First-principles data

At the r2SCAN+U level, Cu7ZnCr8O32 (copper zinc chromium oxide) [P-1, No. 2] shows a shear modulus of 40 GPa and a Young's modulus of 104 GPa. According to HSE06+D3, GaCl2I [P-1] (at 0.5 GPa) has a computed smallest direct gap of 4.457 eV. At the HSE06 level, Sr2CuN2 (strontium copper nitride) [I4/mmm, No. 139] shows a computed band gap of 0.00 eV. At the r2SCAN+rVV10 level, R-3c Al2O3(0001) on Fm-3m Ir(111) (remark: this method missed its lab check) shows a static permittivity of the film along the normal of 11.3. According to HSE06 with spin–orbit coupling, holes in SiAsSe3 [R-3] has a Seebeck coefficient at 600 K (doping 1e+18 per cm³) of 576 μV/K, a Seebeck coefficient at 600 K (doping 1e+19 per cm³) of 378 μV/K, a Seebeck coefficient at 600 K (doping 1e+20 per cm³) of 185 μV/K and a Seebeck coefficient at 600 K (doping 1e+21 per cm³) of 49 μV/K. According to r2SCAN with HSE06 band edges, a carbon-on-nitrogen substitution in ordered CaGe0.5Si0.5N2 [I-4, No. 82] (chemical potential limit: equilibrium with host decomposition phases) has a formation energy with Fermi level at valence band top (charge +3) of 1.05 eV, a formation energy with Fermi level at valence band top (charge +2) of 1.92 eV, a formation energy with Fermi level at valence band top (charge 0) of 3.89 eV and a formation energy with Fermi level at valence band top (charge -1) of 5.79 eV. According to HSE06, C16H11FO4 [P-1, No. 2] has a computed least direct gap of 2.85 eV and a computed band gap with spin-orbit coupling of 2.85 eV. According to PET-OMat-S+D3(BJ) (machine-learned potential), Hg4TeS3 [P-43m] has a formation energy of -0.15 eV/atom. At the LDA level, Cd2ZnF6 [P-3m1] (remark: doubtful: it includes the strain energy of another functional's geometry) shows a formation energy of -2.23 eV/atom. According to PBEsol, the (110) facet of MgAg2TeSe4 [Imma, No. 74] (film thickness 11.1 Å) has a surface energy of 0.33 J/m2. At the PBEsol level, CaMg2Au2 intermetallic [P2/m, No. 10] shows a density of states within about 0.4 eV of the Fermi level of 0.456 states/eV per atom. At the r2SCAN+rVV10 level, BaSc2Te4 (barium scandium telluride) [Cmcm, No. 63] shows a distance to the next valence band of 0.00 eV.